Simulation summary

formula & space group & case & theory & result \\
\hline
Hf$_{2}$Cu$_{2}$Ga$_{3}$ & Cmcm, no. 63 & - & r2SCAN & mean atomic volume 16 Å³ per atom \\
AgBiVO$_{5}$ & P-1, no. 2 & - & r2SCAN & average spin moment per Ag atom including induced moments 0.79 Bohr magnetons \\
MgZnSn2As4 & I-4 & Ga substituting for Mg, 1 in 5 & HSE06 & substitutional energy 1.0 eV \\
Ti$_{2}$Ta$_{3}$Mo$_{4}$ & P-3m1, no. 164 & - & r2SCAN & bulk elastic modulus 201 GPa \\